Computed values

r2SCAN+rVV10 run on Ba2U3S9 in C2/c finished: distance to the convex hull = 50 meV per atom, cohesive energy (E_coh) = 5.47 eV per atom, density ρ = 5.39 g/cm^3, energy of formation including the spin-orbit interaction = -1.904 eV per atom
DFT-r2SCAN run on CaGa in Cmcm, no. 63, neutral missing gallium atom (v_{Ga}), under gallium-rich conditions finished: unrelaxed defect formation energy = 1.75 eV